Computed values

With DFT (r2SCAN), we obtain for SrMgPt2Sn in I-4m2 a unit cell volume of 222.0 Å³, a number of formula units Z of 2 and a volume per atom of 22.20 Å³.